{"compound": "Sc3CrB7", "space_group": "Cmcm", "method": "r2SCAN", "EFG Vzz (Cr) [×10²¹ V/m²]": 1.20, "electric field gradient asymmetry η at the chromium nucleus": 0.75, "magnitude of CQ(Cr) [MHz]": 4.35, "maximum chromium nuclear quadrupole resonance (NQR) frequency [MHz]": 2.37}
{"compound": "nickelblödite (Na2Ni(SO4)2·4H2O)", "method": "r²SCAN+U", "EFG Vzz (Na) [×10²¹ V/m²]": -0.64, "electric field gradient asymmetry η at the sodium nucleus": 0.29, "magnitude of CQ(Na) [MHz]": 1.62, "maximum sodium nuclear quadrupole resonance (NQR) frequency [MHz]": 0.821, "EFG Vzz (Ni) [×10²¹ V/m²]": -2.36, "electric field gradient asymmetry η at the nickel nucleus": 0.53}
{"compound": "V6Cr5Fe", "space_group": "Immm", "method": "r2SCAN", "EFG Vzz (Fe) [×10²¹ V/m²]": 0.57, "electric field gradient asymmetry η at the iron nucleus": 0.49}
{"compound": "Li3AlGeO5", "space_group": "Pna21", "method": "r2SCAN", "EFG Vzz (Al) [×10²¹ V/m²]": -1.21, "electric field gradient asymmetry η at the aluminum nucleus": 0.35, "magnitude of CQ(Al) [MHz]": 4.28, "maximum aluminum nuclear quadrupole resonance (NQR) frequency [MHz]": 1.25, "EFG Vzz (Ge) [×10²¹ V/m²]": -9.60, "electric field gradient asymmetry η at the germanium nucleus": 0.82}
{"compound": "LiBiMgBr6", "space_group": "P-31c", "method": "r²SCAN+rVV10", "EFG Vzz (Li) [×10²¹ V/m²]": -0.01, "electric field gradient asymmetry η at the lithium nucleus": 0.00, "magnitude of CQ(Li) [MHz]": 0.0095, "maximum lithium nuclear quadrupole resonance (NQR) frequency [MHz]": 0.0047, "EFG Vzz (Bi) [×10²¹ V/m²]": 2.23, "electric field gradient asymmetry η at the bismuth nucleus": 0.00}
{"compound": "Sc3Ni2IrSn3", "space_group": "P-62m", "method": "r2SCAN", "EFG Vzz (Sc) [×10²¹ V/m²]": 0.93, "electric field gradient asymmetry η at the scandium nucleus": 0.68, "magnitude of CQ(Sc) [MHz]": 4.97, "maximum scandium nuclear quadrupole resonance (NQR) frequency [MHz]": 1.01, "EFG Vzz (Ni) [×10²¹ V/m²]": 5.31, "electric field gradient asymmetry η at the nickel nucleus": 0.00}
{"compound": "CuGa2O(SeO3)3", "space_group": "Pmna", "method": "r²SCAN+U", "EFG Vzz (Cu) [×10²¹ V/m²]": 21.0, "electric field gradient asymmetry η at the copper nucleus": 0.27, "magnitude of CQ(Cu) [MHz]": 112, "maximum copper nuclear quadrupole resonance (NQR) frequency [MHz]": 56.6}
{"compound": "Fr2Rb2CuO2", "space_group": "C2/m", "method": "r²SCAN+rVV10", "EFG Vzz (Fr) [×10²¹ V/m²]": 28.4, "electric field gradient asymmetry η at the francium nucleus": 0.22, "EFG Vzz (Rb) [×10²¹ V/m²]": 3.98, "electric field gradient asymmetry η at the rubidium nucleus": 0.35, "magnitude of CQ(Rb) [MHz]": 12.8, "maximum rubidium nuclear quadrupole resonance (NQR) frequency [MHz]": 6.55}
{"compound": "Zr11Co4In9", "space_group": "Cmmm", "method": "r2SCAN", "EFG Vzz (Co) [×10²¹ V/m²]": 4.45, "electric field gradient asymmetry η at the cobalt nucleus": 0.18, "magnitude of CQ(Co) [MHz]": 45.2, "maximum cobalt nuclear quadrupole resonance (NQR) frequency [MHz]": 9.66}
{"compound": "RuV4S8", "space_group": "P63/mmc", "method": "r2SCAN", "EFG Vzz (Ru) [×10²¹ V/m²]": 8.84, "electric field gradient asymmetry η at the ruthenium nucleus": 0.04, "magnitude of CQ(Ru) [MHz]": 98.3, "maximum ruthenium nuclear quadrupole resonance (NQR) frequency [MHz]": 29.5}
{"compound": "Ti6MnGa2", "space_group": "P-62m", "method": "r2SCAN", "EFG Vzz (Mn) [×10²¹ V/m²]": 7.21, "electric field gradient asymmetry η at the manganese nucleus": 0.07, "magnitude of CQ(Mn) [MHz]": 57.5, "maximum manganese nuclear quadrupole resonance (NQR) frequency [MHz]": 17.2, "EFG Vzz (Ga) [×10²¹ V/m²]": 10.2, "electric field gradient asymmetry η at the gallium nucleus": 0.05}
{"compound": "Zn3Ga2Al2", "space_group": "P-1", "method": "r2SCAN", "EFG Vzz (Ga) [×10²¹ V/m²]": 5.25, "electric field gradient asymmetry η at the gallium nucleus": 0.66, "magnitude of CQ(Ga) [MHz]": 21.7, "maximum gallium nuclear quadrupole resonance (NQR) frequency [MHz]": 11.6, "EFG Vzz (Al) [×10²¹ V/m²]": 1.12, "electric field gradient asymmetry η at the aluminum nucleus": 0.84}
{"compound": "Y2FeNi3Ge4", "space_group": "P-4m2", "method": "r2SCAN", "EFG Vzz (Y) [×10²¹ V/m²]": 2.01, "electric field gradient asymmetry η at the yttrium nucleus": 0.34, "EFG Vzz (Fe) [×10²¹ V/m²]": -3.24, "electric field gradient asymmetry η at the iron nucleus": 0.00}
{"compound": "Y3Mg3RhCuAu", "space_group": "P-6", "method": "r2SCAN", "EFG Vzz (Y) [×10²¹ V/m²]": 3.87, "electric field gradient asymmetry η at the yttrium nucleus": 0.62, "EFG Vzz (Mg) [×10²¹ V/m²]": -0.35, "electric field gradient asymmetry η at the magnesium nucleus": 0.14, "magnitude of CQ(Mg) [MHz]": 1.68, "maximum magnesium nuclear quadrupole resonance (NQR) frequency [MHz]": 0.501}
{"compound": "Rb2MoO3(SeO3)", "space_group": "Pnma", "method": "r2SCAN", "EFG Vzz (Mo) [×10²¹ V/m²]": 9.04, "electric field gradient asymmetry η at the molybdenum nucleus": 0.72, "magnitude of CQ(Mo) [MHz]": 4.81, "maximum molybdenum nuclear quadrupole resonance (NQR) frequency [MHz]": 1.33, "EFG Vzz (Se) [×10²¹ V/m²]": -34.6, "electric field gradient asymmetry η at the selenium nucleus": 0.24}
{"compound": "Hg2OCl", "space_group": "C2/c", "method": "r2SCAN", "EFG Vzz (O) [×10²¹ V/m²]": 7.15, "electric field gradient asymmetry η at the oxygen nucleus": 0.87, "magnitude of CQ(O) [MHz]": 4.43, "maximum oxygen nuclear quadrupole resonance (NQR) frequency [MHz]": 1.20, "EFG Vzz (Cl) [×10²¹ V/m²]": 8.17, "electric field gradient asymmetry η at the chlorine nucleus": 0.79}